1. orthorhombic FrZnI3 (Cmc2_1), (010) surface, 14.7 Å film: hybrid DFT (HSE06) surface ionisation energy 6.57 eV
2. BaNi2S4 (P21/m), (100) surface, ending in Ba over 2 S, from the bulk band edges: hybrid DFT (HSE06) surface ionisation energy 4.63 eV
3. monoclinic Ga3Al2P4Sb (Cm), (010) surface, 5.9 Å film: HISS surface ionisation energy 6.01 eV
4. monoclinic Ca5SnTe6 (C2/m), (101) surface, Ca2Te2 (out of Ca5SnTe6) termination above Ca5SnTe6, from the bulk band edges: r²SCAN+rVV10 surface ionisation energy 4.45 eV
5. monoclinic Ba5CrN5 (C2/m), (110) surface, N termination above Ba and Ba, from the bulk band edges: hybrid DFT (HSE06) surface ionisation energy 2.32 eV
6. orthorhombic La5Si3N9 (Cmce), (111) surface, N termination above N (out of SiN), Si, half a plane of N, Si (out of SiN), LaN, N, N and La, from the bulk band edges: hybrid DFT (HSE06) surface ionisation energy 4.40 eV
7. rhombohedral In2Al2BAs5 (R3m), (11-20) surface, 4.0 Å film: HISS surface ionisation energy 5.85 eV
8. CuCrSe2 (R3m), (10-11) surface, ending in Se over Cu, from the bulk band edges: DFT (r2SCAN) surface ionisation energy 5.26 eV
9. trigonal MgZn7O8 (P3m1), (11-20) surface, half a plane of Zn4O4 termination above MgZn3O4, from the bulk band edges: DFT (r2SCAN) surface ionisation energy 6.26 eV
10. tetragonal Cu2CdSiSe4 (I-42m), (001) surface: DFT (r2SCAN) surface ionisation energy 4.96 eV
11. LaY2ScSe6 (R3), (01-12) surface, ending in Se over Se and Y, from the bulk band edges: hybrid DFT (HSE06) surface ionisation energy 5.94 eV
12. tetragonal Ti2Pd2InBi (I-42d), (211) surface, Pd termination above TiBi and Pd, from the bulk band edges: hybrid DFT (HSE06) surface ionisation energy 4.49 eV
13. hexagonal MgCdZnS3 (P6_3mc), (10-10) surface, 3.4 Å film: hybrid DFT (HSE06) surface ionisation energy 5.63 eV
14. orthorhombic BaSr2O3 (Immm), (001) surface, half a plane of BaO termination above Sr, from the bulk band edges: DFT (r2SCAN) surface ionisation energy 3.27 eV
15. orthorhombic LuSeO3Cl (Pnma), (010) surface, 6.8 Å film: hybrid DFT (HSE06) surface ionisation energy 8.29 eV
16. double perovskite barium manganese tungstate, (110) surface, 2 O termination above Ba2MnWO2, from the bulk band edges: hybrid DFT (HSE06) surface ionisation energy 5.84 eV
17. CeH2P2O6, two-dimensional crystal: GAM ionisation energy 6.67 eV
18. hexagonal Ba5V3O12F (P6_3/m), (10-10) surface, Ba termination above O, from the bulk band edges: DFT (r2SCAN) surface ionisation energy 6.06 eV
19. triclinic KAlAs2O7 (P-1), (1-10) surface, 2 O termination above 2 O and Al, from the bulk band edges: DFT (r2SCAN) surface ionisation energy 7.82 eV
20. rhombohedral Sc2GeTe (R3m), (11-20) surface, 4.0 Å film: DFT (r2SCAN) surface ionisation energy 4.14 eV
21. beta-Cu2P2O7 (C2/m), (11-1) surface, ending in O over O, from the bulk band edges: hybrid DFT (HSE06) surface ionisation energy 9.59 eV
22. triclinic hafnium titanate (P-1), (010) surface, O termination above O and Ti, from the bulk band edges: DFT (r2SCAN) surface ionisation energy 7.92 eV
23. CaFe2O4-type magnesium aluminium oxide, (001) surface, O termination above O and Mg, from the bulk band edges: hybrid DFT (HSE06) surface ionisation energy 8.42 eV
24. BiVO4 (Pbcn), (001) surface, ending in O over O and BiV, from the bulk band edges: DFT (r2SCAN) surface ionisation energy 7.70 eV
25. Sr6YMn(BO3)6 (P-1), (3-10) surface, ending in 2 O over O, from the bulk band edges: r²SCAN+U surface ionisation energy 5.05 eV
26. monoclinic Tl2Au2P2Se6 (C2/m), (110) surface, Se termination above Tl, from the bulk band edges: hybrid DFT (HSE06) surface ionisation energy 5.59 eV
27. hexagonal Y2AgCuO4 (P-6m2), (10-10) surface, CuO2 termination above 2 Y, from the bulk band edges: hybrid DFT (HSE06) surface ionisation energy 5.66 eV
28. BiNiTeO6 (P-31c), (10-10) surface, ending in Ni (out of NiTe) over 2 O, 2 O, Te (out of NiTe) and Bi2O4, from the bulk band edges: hybrid DFT (HSE06) surface ionisation energy 7.33 eV
29. orthorhombic NaHgPO4 (Cmcm), (010) surface, half a plane of O termination above Hg, from the bulk band edges: hybrid DFT (HSE06) surface ionisation energy 7.76 eV
30. monoclinic iron(III) arsenate, (011) surface: r²SCAN+U surface ionisation energy 7.56 eV
31. wolframite-type MgWO4 (P2/c), (011) surface, ending in O over Mg, from the bulk band edges: DFT (r2SCAN) surface ionisation energy 6.63 eV
32. triclinic GaS2 (P-1), (010) surface: r²SCAN+rVV10 surface ionisation energy 5.34 eV